First-principles data

crystal & symmetry & theory & remark & total magnetic moment [μB/formula unit] \\
\hline
Ba2OsBiO6 & R-3 & mBEEF & not the ground state & 3.0 \\
Eu$_2$B$_2$O$_5$ & #14 & r2SCAN & - & 14.00 \\